Computed values

Fe$_3$Ni$_2$ intermetallic (R$\bar{3}$m, no. 166); DFT-r2SCAN; volume: 11.4 Å³/atom
YGa2 on SiGe(001); DFT-r2SCAN; interface energy: 0.50 J/m²